[r2SCAN+rVV10] BiAu2Sb [Pmmn]: convex hull distance ΔE_hull = 29 meV atom⁻¹, atomization energy per atom = 3.24 eV atom⁻¹, DOS(EF) = 0.40 per eV per atom, unenhanced Sommerfeld coefficient γ = 3.80 mJ/(mol K²), ρ = 12.42 g/cc, formation energy per atom including spin-orbit coupling = 0.023 eV atom⁻¹
[PBEsol+DMFT] FeRuP2 [P21/m]: Sommerfeld coefficient γ = 8.448 mJ/(mol K²)
[r2SCAN meta-GGA] Au4NiMg5 [P4/mmm]: convex hull distance ΔE_hull = 35 meV atom⁻¹, atomization energy per atom = 3.19 eV atom⁻¹, DOS(EF) = 0.30 per eV per atom, unenhanced Sommerfeld coefficient γ = 7.2 mJ/(mol K²), ρ = 9.60 g/cc, formation energy per atom including spin-orbit coupling = -0.503 eV atom⁻¹
[r2SCAN meta-GGA] FeLaGe3 [I4mm]: convex hull distance ΔE_hull = 32 meV atom⁻¹, atomization energy per atom = 4.49 eV atom⁻¹, DOS(EF) = 0.32 per eV per atom, unenhanced Sommerfeld coefficient γ = 3.80 mJ/(mol K²), ρ = 7.13 g/cc
[DFT (PBEsol)] ordered Ge0.25Si0.75 [P2/m]: lowest optical-branch frequency at the BZ center (negative for an imaginary mode) = 81.03 cm^-1, mean coefficient of linear thermal expansion at T = 300 K = 3.559 10⁻⁶/K, heat-capacity-weighted average of the mode Grüneisen parameters at 300 K = 0.560, Cp at 300 K = 20.83 J/(mol K), entropy at 298.15 K = 22.28 J/(mol K)
[r2SCAN meta-GGA] Ag3Sn with 2 of 18 Ag atoms replaced by Fe (remark: it fails the test of stability): relative volume change upon formation from the pure elements = -4.99 %, ΔfH = 0.0515 eV/atom, E_hull (compound itself excluded from the hull) = 0.063 eV/atom
[PBEsol+DMFT] Ru2CaS5O [Cm]: Sommerfeld coefficient γ = 6.939 mJ/(mol K²)
[r2SCAN meta-GGA] Ga2CrTa6 [P-62m]: convex hull distance ΔE_hull = 98 meV atom⁻¹, atomization energy per atom = 6.43 eV atom⁻¹, DOS(EF) = 0.75 per eV per atom, unenhanced Sommerfeld coefficient γ = 15.84 mJ/(mol K²), ρ = 14.12 g/cc, formation energy per atom including spin-orbit coupling = -0.117 eV atom⁻¹
[r2SCAN meta-GGA] InPS4 [I-4]: isochoric molar heat capacity at 50 K = 39.0 J/(mol K), isochoric molar heat capacity at 100 K = 72.6 J/(mol K), isochoric molar heat capacity at 200 K = 111.0 J/(mol K), isochoric molar heat capacity at 298 K = 128.4 J/(mol K), isochoric molar heat capacity at 600 K = 143.4 J/(mol K), isochoric molar heat capacity at 1000 K = 147.6 J/(mol K)
[r2SCAN, harmonic] Sc3Se4 [Cmmm]: band-edge frequency ratio f_upper/f_lower of the first phononic bandgap calculated with r2SCAN (1 if no gap exists) = 1, r2SCAN ZPE = 31.1 meV atom⁻¹, vibrational contribution to the entropy at 298 K using the r²SCAN functional = 229.6 J/(mol K)
[r2SCAN+rVV10] Bi2ZrBa [R-3m]: convex hull distance ΔE_hull = 22 meV atom⁻¹, atomization energy per atom = 4.11 eV atom⁻¹, DOS(EF) = 0.20 per eV per atom, unenhanced Sommerfeld coefficient γ = 1.88 mJ/(mol K²), ρ = 7.91 g/cc, formation energy per atom including spin-orbit coupling = -0.778 eV atom⁻¹
[r2SCAN meta-GGA] InZnNb2 [P4/mmm]: convex hull distance ΔE_hull = 51 meV atom⁻¹, atomization energy per atom = 4.29 eV atom⁻¹, DOS(EF) = 0.36 per eV per atom, unenhanced Sommerfeld coefficient γ = 3.40 mJ/(mol K²), ρ = 8.59 g/cc
[r2SCAN meta-GGA] RhFeCoS4 [P4122]: convex hull distance ΔE_hull = 30 meV atom⁻¹, atomization energy per atom = 4.36 eV atom⁻¹, DOS(EF) = 0.11 per eV per atom, unenhanced Sommerfeld coefficient γ = 1.82 mJ/(mol K²), ρ = 4.83 g/cc
[r2SCAN meta-GGA] LaCuAuSn2 [P4/nmm]: convex hull distance ΔE_hull = 0.0 meV atom⁻¹, atomization energy per atom = 4.14 eV atom⁻¹, DOS(EF) = 0.37 per eV per atom, unenhanced Sommerfeld coefficient γ = 4.40 mJ/(mol K²), ρ = 9.28 g/cc, formation energy per atom including spin-orbit coupling = -0.588 eV atom⁻¹
[r2SCAN meta-GGA] erbium aluminum garnet (Er3Al5O12) [Ia-3d]: entropy of lattice vibrations at 50 K = 14 J/(mol K), entropy of lattice vibrations at 100 K = 60 J/(mol K), entropy of lattice vibrations at 200 K = 182 J/(mol K), entropy of lattice vibrations at 298 K = 304 J/(mol K), entropy of lattice vibrations at 600 K = 586 J/(mol K), entropy of lattice vibrations at 1000 K = 824 J/(mol K)
[PET-OMAD-S (machine-learned potential)] Ca2BaP2 [P-3m1]: lowest optical-branch frequency at the BZ center (negative for an imaginary mode) = 81.21 cm^-1, mean coefficient of linear thermal expansion at T = 300 K = 9.250 10⁻⁶/K, CTE perpendicular to c at 300 K = 12.95 10⁻⁶/K, linear thermal expansion coefficient parallel to the c axis at 300 K = 1.848 10⁻⁶/K, heat-capacity-weighted average of the mode Grüneisen parameters at 300 K = 0.841, Cp at 300 K = 118.50 J/(mol K)